[PBEsol] FeIrCo4 (space group Pmmm) (remark: not the ground state; without LO-TO splitting): highest-frequency Γ mode without LO–TO splitting = 271 cm-1